YScIn2Al2N6 (C2); PET-OMAD-S (machine-learned potential); unit cell volume (Z = 2) 270.4 Å³
Pt-Zn-Ga compound Pt2ZnGa2 (P-3m1); HISS+SOC; cell volume 80.19 Å³; number of atoms in the cell 5
Fe4BeSbAs (P4/mbm); r2SCAN meta-GGA; conventional cell volume 379.1 Å³; number of formula units Z 4
W3Pt6CoCu2 (Cmmm); DFT (PBEsol); unit cell volume 339.8 Å³; number of formula units Z 2
Na6CSe (R-3m); DFT (PBEsol); unit cell volume (hexagonal axes) 643.1 Å³; number of atoms in the cell 24
Hf3TiSe8 (hafnium titanium selenide) (P1); SevenNet-l3i5+D3(BJ) (machine-learned potential); conventional cell volume 257.6 Å³; number of formula units Z 1
PbSiP2 (R3m); optB88-vdW; cell volume V (hexagonal axes, 12 atoms) 327.7 Å³
RbNaRuF6 (rubidium sodium ruthenium fluoride) (P312); DFT-LDA; unit cell volume 152.0 Å³; number of atoms in the cell 9
SiSbAsO7 (P63); PET-MAD-S 1.6 (machine-learned potential); unit cell volume (20 atoms) 275.2 Å³; volume per atom 13.76 Å³
Ti-Rh-Sn-Pb compound Ti3Rh6SnPb2 (Immm); r2SCAN meta-GGA; conventional cell volume 382.6 Å³; number of atoms in the cell 24
ordered Hf0.5Zr0.5O2 (P21/c); DFT (PBEsol); cell volume V 151.1 Å³; number of atoms in the cell 12; volume per atom 12.59 Å³
Pb3Cs4P4S15 (P1); r2SCAN meta-GGA; conventional cell volume 790.4 Å³; number of formula units Z 1
Sr2BiNbO6 (strontium bismuth niobium oxide) (Pmm2); DFT (PBEsol); cell volume 166.4 Å³; number of atoms in the cell 10
Co36O37 (cobalt oxide) (P3m1); r²SCAN+U; unit-cell volume 870.9 Å³; number of formula units Z 1
Li3MnBiTe (lithium manganese bismuth telluride) (R-3m); r²SCAN+rVV10; conventional cell volume (hexagonal axes) 844.9 Å³; number of atoms in the cell 36; volume per atom 23.47 Å³
BaSbAsO6 (P312); r2SCAN meta-GGA; cell volume (Z = 1) 132.3 Å³; volume per atom 14.70 Å³
Th2S3-type dititanium trioxide (Pnma); SevenNet-l3i5 (machine-learned potential); unit cell volume (Z = 4) 184.0 Å³
α-elemental tin; GFN1-xTB (tight binding); unit cell volume 275.4 Å³; number of atoms in the cell 8
Cu3Sc2InO6 (copper scandium indium oxide) (P63/mcm); r2SCAN meta-GGA; unit cell volume 313.4 Å³; number of formula units Z 2
Cu2ScLaCa2Se6 (Pm); SevenNet-l3i5 (machine-learned potential); unit cell volume 293.0 Å³; number of atoms in the cell 12; volume per atom 24.42 Å³
SnTiNb2S8 (P3m1); GFN1-xTB (tight binding) (remark: doubtful: it relaxed to a cell whose proportions differ from the given one's by over 8%); conventional cell volume 194.6 Å³; number of formula units Z 1
Nb-Ta-Mo compound Nb12TaMo3 (Amm2); DFT (PBEsol); cell volume V (32 atoms) 543.4 Å³; volume per atom 16.98 Å³
MoSCl (F-43m); DFT (PBE); cell volume V (Z = 16) 942.2 Å³; volume per atom 19.63 Å³
Pd2AuBi2 (P4/mbm); r2SCAN meta-GGA; unit cell volume 210.3 Å³; number of formula units Z 2